Formula	Space group	System	Functional	Remark	Result
Sn5O2(PO4)2	P-1	at 300 K	r²SCAN	-	intragrain lattice thermal conductivity along a for a grain size of 100 nm 0.60 W/(m K); lattice contribution to the thermal conductivity along b within one grain of size 100 nm 0.67 W/(m K); c-axis lattice thermal conductivity of a single 100 nm grain 0.60 W/(m K)
Rh(001)/BaWO4(001) interface	-	-	r²SCAN+rVV10	this method failed a lab check: a work of adhesion's change between two substrates	reversible work per unit area to separate the interface into two free surfaces 1.02 J m-2; work of adhesion (capped at twice the metal surface energy) 1.02 J m-2; Young–Dupré contact angle 132 deg
Tc2GdP2	I4/mmm, no. 139	-	r²SCAN	-	PDOS(EF) of gadolinium 5d orbitals per eV per atom of Gd 0.44; PDOS(EF) of gadolinium 4f orbitals per eV per atom of Gd 0.050; PDOS(EF) of technetium 4d orbitals per eV per atom of Tc 0.91; PDOS(EF) of phosphorus 3p orbitals per eV per atom of P 0.092
amorphous Zr53Si47 oxide	-	-	r²SCAN+rVV10	a learned potential made the glass	harmonic cV at 500 K 0.672 J/(g K); harmonic cV at 600 K 0.705 J/(g K)
ZrHf2Ge	Cmcm, no. 63	-	r²SCAN	-	Im ε_inter at ħω = 3 eV 13; Im ε_inter at ħω = 5 eV 9.1
CuInO5P	Pnma, no. 62	-	r²SCAN and HSE06	-	band center of the strongest IR absorption 962 cm-1; IIR of the strongest band 1217 km/mol; total IR intensity 5705 km/mol; wavenumber of the highest-lying longitudinal polar phonon 1184 cm-1
CsAgCoCl4	P21/m	-	r²SCAN+U+rVV10	-	Curie-Weiss temperature θCW -4.5 K
Sb4AlN5	R3m, no. 160	-	HSE	-	computed lowest direct band-gap energy E_dir 0.580 eV
GaZnCuF6	P-31c, no. 163	-	r²SCAN	-	real dielectric function ε1(633 nm) 2.6; imaginary relative permittivity (2nk) at 633 nm 0.43
AlWV6	Amm2, no. 38	-	r²SCAN	-	mean atomic volume 13.8 Å³/atom
TaScP2	R-3m, no. 166	-	HSEsol+SOC	-	N(E) within ~0.2 eV of EF 0.301 states/eV per atom; average vF 6.102 10⁵ m/s
NpNaKCl6	P-31c, no. 163	-	HSE	-	computed smallest direct gap 3.70 eV
CaZnCoF6	P-31c	-	HSE	-	computed smallest direct gap 5.16 eV
In0.5Al0.125Ga0.375As/InP heterojunction, strained to InP (001)	-	-	HSE06 + SOC	-	conduction-band offset (InP minus In0.5Al0.125Ga0.375As) 0.183 eV; valence-band offset (In0.5Al0.125Ga0.375As minus InP) 0.377 eV; computed band gap Eg of In0.5Al0.125Ga0.375As 0.825 eV; computed band gap Eg of InP 1.38 eV
FeCu2Ba2F11	P32, no. 145	-	r²SCAN+U	-	distance to the convex hull 1 meV/atom; density ρ 4.95 g/cm3
Sc5O7	C2/m, no. 12	-	r²SCAN	-	mean Sc Bader volume 8.6 Å3; mean O Bader volume 12.6 Å3